crystal	symmetry	theory	remark	result	measured
AlCu2La8	C2/m	r2SCAN	-	energy above hull (E_hull) 24 meV/atom; cohesive energy per atom 4.03 eV atom⁻¹; DOS at the Fermi level 0.76 per eV per atom; bare Sommerfeld coefficient 19.7 mJ/(mol K²); crystallographic density Dx 6.30 g/cc	-
Ag5Mg7Sr	Imm2	r2SCAN	-	energy above hull (E_hull) 41 meV/atom; cohesive energy per atom 2.33 eV atom⁻¹; DOS at the Fermi level 0.43 per eV per atom; bare Sommerfeld coefficient 13.0 mJ/(mol K²); crystallographic density Dx 4.83 g/cc	-
double perovskite yttrium nickel manganite (Y2NiMnO6)	-	r2SCAN+U	-	vibrational entropy at 50 K 7 J/(mol K); vibrational entropy at 100 K 36 J/(mol K); vibrational entropy at 200 K 110 J/(mol K); vibrational entropy at 298 K 179 J/(mol K); vibrational entropy at 600 K 330 J/(mol K); vibrational entropy at 1000 K 451 J/(mol K)	-
TiW	P4/mmm	PBEsol+DMFT	-	Sommerfeld coefficient γ 9.584 mJ/(mol K²)	-
B4TaV	P6/mmm	r2SCAN	-	298.15 K entropy 78.72 J/(mol K)	-
Au4Al with Pd on 2 of 16 Au sites and Ga on 1 of 4 Al sites	-	r2SCAN	-	relative volume change upon formation from the pure elements -2.38 %; formation energy relative to the pure elements -0.250 eV/atom; formation energy relative to competing phases 0.016 eV/atom	-
MgPd2SrZn2	P-3m1	r2SCAN	-	energy above hull (E_hull) 17 meV/atom; cohesive energy per atom 2.99 eV atom⁻¹; DOS at the Fermi level 0.39 per eV per atom; bare Sommerfeld coefficient 5.58 mJ/(mol K²); crystallographic density Dx 6.25 g/cc	-
RuAl2	I4/mmm	PBEsol	-	298.15 K entropy 65.67 J/(mol K)	-
MoSi2-type FeAl2	I4/mmm	PET-OMAD-S (machine-learned potential)	-	298.15 K entropy 63.09 J/(mol K)	-
Pt3Sn with Cu on 7 of 15 Pt sites	-	r2SCAN	it fails the test of stability	relative volume change upon formation from the pure elements -10.1 %; formation energy relative to the pure elements -0.295 eV/atom; formation energy relative to competing phases 0.12 eV/atom	-
As2AuF12	P-1	r2SCAN+rVV10	-	CV,m at 50 K 76 J/(mol K); CV,m at 100 K 141 J/(mol K); CV,m at 200 K 238 J/(mol K); CV,m at 298 K 291 J/(mol K); CV,m at 600 K 348 J/(mol K); CV,m at 1000 K 364 J/(mol K)	-
Fe2Pt	Pnma	r2SCAN	-	energy above hull (E_hull) 37 meV/atom; cohesive energy per atom 5.22 eV atom⁻¹; DOS at the Fermi level 0.54 per eV per atom; bare Sommerfeld coefficient 3.81 mJ/(mol K²); crystallographic density Dx 12.69 g/cc; formation energy E_f calculated with spin–orbit coupling (SOC) -0.208 eV atom⁻¹	-
TaW3Mo4	Pmmm	r2SCAN	-	energy above hull (E_hull) 1 meV/atom; cohesive energy per atom 6.88 eV atom⁻¹; DOS at the Fermi level 0.44 per eV per atom; bare Sommerfeld coefficient 8.24 mJ/(mol K²); crystallographic density Dx 14.5 g/cc; formation energy E_f calculated with spin–orbit coupling (SOC) -0.076 eV atom⁻¹	-
CuNi5Pt2	I4/mmm	r2SCAN	-	energy above hull (E_hull) 96 meV/atom; cohesive energy per atom 4.82 eV atom⁻¹; DOS at the Fermi level 1.13 per eV per atom; bare Sommerfeld coefficient 21.36 mJ/(mol K²); crystallographic density Dx 12.95 g/cc; formation energy E_f calculated with spin–orbit coupling (SOC) -0.003 eV atom⁻¹	-
Rh7Si4Y3	C2/m	r2SCAN	-	energy above hull (E_hull) 39 meV/atom; cohesive energy per atom 6.01 eV atom⁻¹; DOS at the Fermi level 0.36 per eV per atom; bare Sommerfeld coefficient 12.0 mJ/(mol K²); crystallographic density Dx 8.09 g/cc	-
Sc3In2N5	Immm	PBEsol	-	frequency of the lowest Γ-point optical mode (negative values denote imaginary frequencies) 112.1 cm-1; average linear thermal expansion coefficient at 300 K 9.129 ppm/K; thermodynamic Grüneisen parameter γth at 300 K 1.931; isobaric heat capacity at 300 K 202.7 J/(mol K); 298.15 K entropy 195.0 J/(mol K)	-
rock-salt hafnium(III) nitride (HfN)	-	r2SCAN, quasi-harmonic to first order, at constant pressure, with the electrons' part, if any	-	constant-pressure heat capacity Cp at 300 K computed with the r2SCAN functional 41.0 J/(mol K)	heat capacity 39.4 J/(mol K) (298.15 K)
Al5Ru2Ti	Pmmm	PBEsol+DMFT	-	Sommerfeld coefficient γ 6.280 mJ/(mol K²)	-
GaNi8Pt6	P-1	r2SCAN	-	energy above hull (E_hull) 45 meV/atom; cohesive energy per atom 5.10 eV atom⁻¹; DOS at the Fermi level 0.96 per eV per atom; bare Sommerfeld coefficient 33.8 mJ/(mol K²); crystallographic density Dx 14.75 g/cc; formation energy E_f calculated with spin–orbit coupling (SOC) -0.152 eV atom⁻¹	-
La10Ge3Te3	P-62m	r2SCAN	-	energy above hull (E_hull) 79 meV/atom; cohesive energy per atom 4.68 eV atom⁻¹; DOS at the Fermi level 0.69 per eV per atom; bare Sommerfeld coefficient 25.9 mJ/(mol K²); crystallographic density Dx 6.58 g/cc; formation energy E_f calculated with spin–orbit coupling (SOC) -1.069 eV atom⁻¹	-
Al2Pd4ScY	P-6m2	r2SCAN	-	energy above hull (E_hull) 23 meV/atom; cohesive energy per atom 4.91 eV atom⁻¹; DOS at the Fermi level 0.57 per eV per atom; bare Sommerfeld coefficient 10.64 mJ/(mol K²); crystallographic density Dx 7.14 g/cc	-
PtSc8Zn2	C2/m	r2SCAN	-	energy above hull (E_hull) 62 meV/atom; cohesive energy per atom 4.10 eV atom⁻¹; DOS at the Fermi level 0.85 per eV per atom; bare Sommerfeld coefficient 22.0 mJ/(mol K²); crystallographic density Dx 4.89 g/cc; formation energy E_f calculated with spin–orbit coupling (SOC) -0.384 eV atom⁻¹	-
LaMnSb2	P4/nmm	r2SCAN+rVV10	-	energy above hull (E_hull) 16 meV/atom; cohesive energy per atom 4.18 eV atom⁻¹; DOS at the Fermi level 0.24 per eV per atom; bare Sommerfeld coefficient 2.24 mJ/(mol K²); crystallographic density Dx 6.89 g/cc; formation energy E_f calculated with spin–orbit coupling (SOC) -0.865 eV atom⁻¹	-
Sc2InAl	I4/mmm	r2SCAN	-	energy above hull (E_hull) 17 meV/atom; cohesive energy per atom 4.01 eV atom⁻¹; DOS at the Fermi level 0.53 per eV per atom; bare Sommerfeld coefficient 4.96 mJ/(mol K²); crystallographic density Dx 4.63 g/cc	-
Fe2Mo2Si5V2	Ibam	a learned potential, harmonic, at constant volume, without any electrons' part, on a structure that the potential relaxed and DFT didn't	-	MLIP harmonic CV(298 K) 235 J/(mol K)	-
CrTaZn	R-3m	r2SCAN	-	energy above hull (E_hull) 96 meV/atom; cohesive energy per atom 4.31 eV atom⁻¹; DOS at the Fermi level 0.58 per eV per atom; bare Sommerfeld coefficient 4.08 mJ/(mol K²); crystallographic density Dx 11.49 g/cc; formation energy E_f calculated with spin–orbit coupling (SOC) -0.003 eV atom⁻¹	-
Ca15NiIr4O24	C2	r2SCAN+U	-	energy above hull (E_hull) 42 meV/atom; DOS at the Fermi level 0.19 per eV per atom; bare Sommerfeld coefficient 19.8 mJ/(mol K²); crystallographic density Dx 5.45 g/cc; formation energy E_f calculated with spin–orbit coupling (SOC) -2.585 eV atom⁻¹	-
As3In5P2	I-4m2	PET-OMAD-S (machine-learned potential)	-	frequency of the lowest Γ-point optical mode (negative values denote imaginary frequencies) 43.27 cm-1; average linear thermal expansion coefficient at 300 K 4.402 ppm/K; thermodynamic Grüneisen parameter γth at 300 K 0.526; isobaric heat capacity at 300 K 234.1 J/(mol K); 298.15 K entropy 373.1 J/(mol K)	-
Al2CuNi	P4/mmm	r2SCAN	-	energy above hull (E_hull) 19 meV/atom; cohesive energy per atom 4.40 eV atom⁻¹; DOS at the Fermi level 0.22 per eV per atom; bare Sommerfeld coefficient 2.04 mJ/(mol K²); crystallographic density Dx 5.96 g/cc	-
Cu2Al3 with Ni substituted for 2 of the 8 Cu atoms and Ga for 1 of the 12 Al atoms	-	r2SCAN	-	relative volume change upon formation from the pure elements 0.387 %; formation energy relative to the pure elements -0.316 eV/atom; formation energy relative to competing phases -0.0094 eV/atom	-
TiNi8	I4/mmm	r2SCAN	-	energy above hull (E_hull) 31 meV/atom; cohesive energy per atom 4.83 eV atom⁻¹; DOS at the Fermi level 0.81 per eV per atom; bare Sommerfeld coefficient 17.10 mJ/(mol K²); crystallographic density Dx 8.75 g/cc	-
N4YZr5	C2/m	r2SCAN	-	energy above hull (E_hull) 76 meV/atom; cohesive energy per atom 6.71 eV atom⁻¹; DOS at the Fermi level 0.37 per eV per atom; bare Sommerfeld coefficient 8.8 mJ/(mol K²); crystallographic density Dx 6.59 g/cc	-